Simulation summary

Within r²SCAN, GaIn₂Ca₂ [C2/m] is found to have a second-order elastic constant C46 of 2.1 GPa.
Cd2Zn2Te3Se [C2] was studied in r2SCAN+rVV10, where its second-order elastic constant C11 equals 73.8 GPa, its second-order elastic constant C12 equals 42.0 GPa, its second-order elastic constant C13 equals 32.5 GPa, its second-order elastic constant C22 equals 66.9 GPa, its second-order elastic constant C23 equals 42.8 GPa and its second-order elastic constant C33 equals 76.2 GPa.
CuPd₂Sr₆ [C2/m] was studied in r2SCAN+rVV10, where its second-order elastic constant C11 equals 28.7 GPa, its second-order elastic constant C12 equals 15.2 GPa, its second-order elastic constant C13 equals 10.6 GPa, its second-order elastic constant C22 equals 32.1 GPa, its second-order elastic constant C23 equals 12.7 GPa and its second-order elastic constant C33 equals 31.5 GPa.
C₂₀H₂₂O₄ [C2] was studied in r2SCAN+rVV10, where its second-order elastic constant C44 equals 4.8 GPa, its second-order elastic constant C55 equals 8.0 GPa, its second-order elastic constant C66 equals 3.7 GPa, its second-order elastic constant C15 equals 1.8 GPa, its second-order elastic constant C25 equals -2.2 GPa and its second-order elastic constant C35 equals 5.1 GPa.
Within r²SCAN, PdIrCaSi₂ [I4̄m2] is found to have a second-order elastic constant C11 of 201 GPa, a second-order elastic constant C12 of 69.1 GPa, a second-order elastic constant C13 of 101 GPa, a second-order elastic constant C33 of 205 GPa, a second-order elastic constant C44 of 77.4 GPa and a second-order elastic constant C66 of 46.4 GPa.
Within r2SCAN+rVV10, C12H10ClIN2 [P-1] is found to have a second-order elastic constant C45 of 0.1 GPa, a second-order elastic constant C46 of 0.5 GPa and a second-order elastic constant C56 of 0.2 GPa.
Ca2MnHfO6 [P21/c] was studied in r2SCAN+U, where its second-order elastic constant C44 equals 110 GPa, its second-order elastic constant C55 equals 94.5 GPa, its second-order elastic constant C66 equals 122 GPa, its second-order elastic constant C15 equals 0.6 GPa, its second-order elastic constant C25 equals 3.0 GPa and its second-order elastic constant C35 equals -2.6 GPa.
Within r²SCAN, Zr₃MgSc₂ [Cmcm] is found to have a second-order elastic constant C44 of 52.4 GPa, a second-order elastic constant C55 of 52.8 GPa and a second-order elastic constant C66 of 50.0 GPa.
Within r²SCAN, MgPdAu4 [C2/m] is found to have a second-order elastic constant C11 of 190 GPa, a second-order elastic constant C12 of 123 GPa, a second-order elastic constant C13 of 109 GPa, a second-order elastic constant C22 of 181 GPa, a second-order elastic constant C23 of 113 GPa and a second-order elastic constant C33 of 206 GPa.
Within r²SCAN, CoPd2S4 [Imma] is found to have a second-order elastic constant C11 of 170 GPa, a second-order elastic constant C12 of 97.0 GPa, a second-order elastic constant C13 of 84.6 GPa, a second-order elastic constant C22 of 164 GPa, a second-order elastic constant C23 of 108 GPa and a second-order elastic constant C33 of 166 GPa.
C₁₃H₂₈N₂O₁₃ [P1] was studied in r2SCAN+rVV10, where its second-order elastic constant C24 equals 1.8 GPa, its second-order elastic constant C25 equals -0.9 GPa, its second-order elastic constant C26 equals -2.3 GPa, its second-order elastic constant C34 equals 1.9 GPa, its second-order elastic constant C35 equals 0.7 GPa and its second-order elastic constant C36 equals 1.6 GPa.
C5H5ClCuN3O2 [P21/c] was studied in r2SCAN+rVV10, where its second-order elastic constant C11 equals 24.2 GPa, its second-order elastic constant C12 equals 12.4 GPa, its second-order elastic constant C13 equals 14.1 GPa, its second-order elastic constant C22 equals 32.4 GPa, its second-order elastic constant C23 equals 21.3 GPa and its second-order elastic constant C33 equals 40.2 GPa.
Mn₃NiMgO₈ [R3̄m] was studied in r2SCAN+U, where its second-order elastic constant C11 equals 315 GPa, its second-order elastic constant C12 equals 74.3 GPa, its second-order elastic constant C13 equals 52.5 GPa, its second-order elastic constant C33 equals 149 GPa, its second-order elastic constant C44 equals 45.2 GPa and its second-order elastic constant C14 equals 1.9 GPa.
Au₂Y [I4/mmm] was studied in r²SCAN, where its second-order elastic constant C11 equals 137 GPa, its second-order elastic constant C12 equals 87.7 GPa, its second-order elastic constant C13 equals 80.9 GPa, its second-order elastic constant C33 equals 210 GPa, its second-order elastic constant C44 equals 31.2 GPa and its second-order elastic constant C66 equals 71.7 GPa.
Within r2SCAN+rVV10, C₁₈H₁₈N₈NiO₂ [P1̄] is found to have a second-order elastic constant C44 of 8.2 GPa, a second-order elastic constant C55 of 13.3 GPa, a second-order elastic constant C66 of 8.5 GPa, a second-order elastic constant C14 of -6.1 GPa, a second-order elastic constant C15 of 7.8 GPa and a second-order elastic constant C16 of -1.0 GPa.
Within r²SCAN, Al₂Pt₂PdZr₃Mg [Amm2] is found to have a second-order elastic constant C11 of 156 GPa, a second-order elastic constant C12 of 143 GPa, a second-order elastic constant C13 of 129 GPa, a second-order elastic constant C22 of 205 GPa, a second-order elastic constant C23 of 89.9 GPa and a second-order elastic constant C33 of 219 GPa.
SrNi2GeN [Cmcm] was studied in r²SCAN, where its second-order elastic constant C44 equals 44.6 GPa, its second-order elastic constant C55 equals 84.2 GPa and its second-order elastic constant C66 equals 63.3 GPa.
Within r2SCAN+rVV10 and r2SCAN, Cd₂HgSeS₂ [Cmc2₁] is found to have a second-order elastic constant C11 of 79.9 GPa, a second-order elastic constant C12 of 52.5 GPa, a second-order elastic constant C13 of 45.0 GPa, a second-order elastic constant C22 of 79.5 GPa, a second-order elastic constant C23 of 45.0 GPa and a second-order elastic constant C33 of 91.6 GPa.
Within r2SCAN+rVV10, Ba₂AsTe₄ [P2₁/m] is found to have a second-order elastic constant C11 of 44.6 GPa, a second-order elastic constant C12 of 20.6 GPa, a second-order elastic constant C13 of 20.3 GPa, a second-order elastic constant C22 of 49.7 GPa, a second-order elastic constant C23 of 14.5 GPa and a second-order elastic constant C33 of 49.9 GPa.
C₄H₆N₁₁NaO₂ [C2/c] was studied in r2SCAN+rVV10 (remark: elastically unstable), where its second-order elastic constant C44 equals -7.4 GPa, its second-order elastic constant C55 equals 30.7 GPa, its second-order elastic constant C66 equals -4.9 GPa, its second-order elastic constant C15 equals 16.9 GPa, its second-order elastic constant C25 equals 22.0 GPa and its second-order elastic constant C35 equals 17.2 GPa.
Cr₅NiS₈ [P1̄] was studied in r²SCAN, where its second-order elastic constant C24 equals -9.4 GPa, its second-order elastic constant C25 equals -4.9 GPa, its second-order elastic constant C26 equals 1.4 GPa, its second-order elastic constant C34 equals 3.3 GPa, its second-order elastic constant C35 equals -11.0 GPa and its second-order elastic constant C36 equals -0.4 GPa.
Within r2SCAN+U, TaScMn₂O₆ [P2₁/c] is found to have a second-order elastic constant C11 of 283 GPa, a second-order elastic constant C12 of 137 GPa, a second-order elastic constant C13 of 103 GPa, a second-order elastic constant C22 of 337 GPa, a second-order elastic constant C23 of 114 GPa and a second-order elastic constant C33 of 308 GPa.
Within r²SCAN, Ag₂MgSr₂ [C2/m] is found to have a second-order elastic constant C46 of 1.3 GPa.
Within r²SCAN, Ti₄Lu₂O₁₁ [C2/c] is found to have a second-order elastic constant C11 of 224 GPa, a second-order elastic constant C12 of 140 GPa, a second-order elastic constant C13 of 120 GPa, a second-order elastic constant C22 of 310 GPa, a second-order elastic constant C23 of 121 GPa and a second-order elastic constant C33 of 245 GPa.
Within r²SCAN, Al₆Ga₂Ni [Immm] is found to have a second-order elastic constant C44 of 47.3 GPa, a second-order elastic constant C55 of 18.9 GPa and a second-order elastic constant C66 of 55.8 GPa.
C₃H₅N₅O₃Zn [Cc] was studied in r2SCAN+rVV10 and r2SCAN, where its second-order elastic constant C44 equals 12.6 GPa, its second-order elastic constant C55 equals 8.4 GPa, its second-order elastic constant C66 equals 27.8 GPa, its second-order elastic constant C15 equals 12.5 GPa, its second-order elastic constant C25 equals 1.4 GPa and its second-order elastic constant C35 equals 6.2 GPa.
Within r²SCAN, FeMo₂Nb₃ [Cmmm] is found to have a second-order elastic constant C44 of 48.3 GPa, a second-order elastic constant C55 of 49.7 GPa and a second-order elastic constant C66 of 108 GPa.
Y₃As₂Se [Immm] was studied in r²SCAN, where its second-order elastic constant C11 equals 154 GPa, its second-order elastic constant C12 equals 25.3 GPa, its second-order elastic constant C13 equals 67.9 GPa, its second-order elastic constant C22 equals 202 GPa, its second-order elastic constant C23 equals 25.3 GPa and its second-order elastic constant C33 equals 151 GPa.
Ga₅Ru₆Sc [Cmmm] was studied in r²SCAN, where its second-order elastic constant C44 equals 116 GPa, its second-order elastic constant C55 equals 105 GPa and its second-order elastic constant C66 equals 78.4 GPa.
Within r²SCAN, CrTi2Se4 [C2/m] is found to have a second-order elastic constant C46 of 0.9 GPa.
Within r2SCAN+rVV10, Ba₃Ge₄P₆ [P2₁/m] is found to have a second-order elastic constant C11 of 116 GPa, a second-order elastic constant C12 of 19.3 GPa, a second-order elastic constant C13 of 42.8 GPa, a second-order elastic constant C22 of 77.6 GPa, a second-order elastic constant C23 of 29.2 GPa and a second-order elastic constant C33 of 107 GPa.
Within r²SCAN, W₂V₂Nb₃ [C2/m] is found to have a second-order elastic constant C46 of 4.2 GPa.